Simulation summary

1. monoclinic Ag5Tl3 (space group C2/m): PET-OMat-S (machine-learned potential) (remark: doubtful: it relaxed to a cell whose proportions differ from the given one's by over 8%; without LO-TO splitting) top optical phonon 123 cm⁻¹
2. orthorhombic Ge2HfO8Si (space group Cmmm): PBEsol energy of formation -2.35 eV per atom
3. layered LiO2Rh: r²SCAN with spin–orbit coupling undoped conductivity over relaxation time (900 K) 0.00040 ×10¹⁸ per Ω m s
4. ZrTa2Se6 (space group C2/m): r²SCAN+rVV10 permittivity at 633 nm (ε1) -0.47, permittivity at 633 nm (ε2) 8.0